Task: estimate the r2SCAN meta-GGA result for RbBaPO4 (Pnma).
Answer: K_0 59 GPa

Task: estimate the DFT (PBEsol) result for CdSr2O3 (C2/m, monoclinic).
Answer: K_0 105 GPa

Task: estimate the r2SCAN meta-GGA result for Y4RuAl12 (Im-3m, cubic).
Answer: K_0 90 GPa

Q: What does r2SCAN meta-GGA give for Ba2SrUO6 (P21/c, monoclinic)?
A: The K_0 is 98 GPa.

Q: What does r2SCAN meta-GGA give for Cs6Cu12ScTi2Mo2ReTe8Se12S4 (C2, monoclinic)?
A: The K_0 is 19 GPa.

Q: What does PET-OMat-S (machine-learned potential) give for MgCd2Sc6In3 (C2/m, monoclinic)?
A: The K_0 is 64 GPa.

Q: What does r2SCAN meta-GGA give for AuZn2 (I4/mmm, tetragonal)?
A: The K_0 is 112 GPa.

Q: What does r2SCAN meta-GGA give for TaW4SiB2 (I4/mcm)?
A: The K_0 is 308 GPa.

Task: estimate the r2SCAN meta-GGA result for BaRh3Ga2 (P6/mmm).
Answer: K_0 126 GPa

Q: What does r2SCAN+rVV10 give for CsUTiTe5 (Pmma, orthorhombic)?
A: The K_0 is 26 GPa.

Task: estimate the r2SCAN+D4 result for ReB4 (rhenium tetraboride) (P63/mmc, hexagonal).
Answer: K_0 327 GPa

Q: What does r2SCAN meta-GGA give for Nb4NiSi (P4/mcc, tetragonal)?
A: The K_0 is 200 GPa.

Q: What does r2SCAN meta-GGA give for HfCrB4 (Cmmm)?
A: The K_0 is 257 GPa.

Q: What does r2SCAN meta-GGA give for HfTiB4 (P6/mmm)?
A: The K_0 is 257 GPa.

Q: What does r2SCAN meta-GGA give for Ca2MgIr4Sn3 (P-4m2)?
A: The K_0 is 115 GPa.

Task: estimate the r2SCAN+rVV10 result for La4As2SeS (Imma, orthorhombic).
Answer: K_0 76 GPa

Task: estimate the DFT-LDA result for Sr2SBr2 (R-3m, rhombohedral).
Answer: K_0 35 GPa

Task: estimate the r2SCAN meta-GGA result for Pd3Cu4Au (P4/mmm, tetragonal).
Answer: K_0 170 GPa

Task: estimate the r2SCAN meta-GGA result for YAg2Zn9 (R-3m, rhombohedral).
Answer: K_0 92 GPa

Q: What does r2SCAN meta-GGA give for Ag8Au3 (C2/m, monoclinic)?
A: The K_0 is 116 GPa.

Task: estimate the PET-OMat-S (machine-learned potential) result for Be2Ge2P3Sb (C2, monoclinic).
Answer: K_0 71 GPa

Task: estimate the r2SCAN meta-GGA result for CsRbCaMgSb2 (Pm) (2 + 2 superlattice).
Answer: K_0 20 GPa

Task: estimate the r2SCAN meta-GGA result for LaRuGe (P4/nmm).
Answer: K_0 74 GPa

Task: estimate the PET-MAD-S 1.6 (machine-learned potential) result for Mg2Cu2PAs (P-6m2, hexagonal).
Answer: K_0 81 GPa

Q: What does r2SCAN meta-GGA give for MnIr4 (P21/c, monoclinic)?
A: The K_0 is 298 GPa.

Q: What does r2SCAN+rVV10 give for Ag2ZrTe3 (C2/m, monoclinic)?
A: The K_0 is 41 GPa.

Task: estimate the DFT (PBEsol) result for Sr2Ag2SeTeF2 (Cmm2, orthorhombic).
Answer: K_0 56 GPa

Q: What does r2SCAN meta-GGA give for Zn2Ge3O8 (C2/m, monoclinic)?
A: The K_0 is 172 GPa.

Q: What does r2SCAN meta-GGA give for ZrNiIrGa (I-4m2, tetragonal)?
A: The K_0 is 192 GPa.

Q: What does r2SCAN meta-GGA give for LaAuZnAl2 (I-4m2, tetragonal)?
A: The K_0 is 88 GPa.

Task: estimate the r2SCAN meta-GGA result for Ba2Y2O5 (C2/m, monoclinic).
Answer: K_0 107 GPa

Task: estimate the r2SCAN meta-GGA result for Sr2Ir4Ga3Sn (P-4m2, tetragonal).
Answer: K_0 120 GPa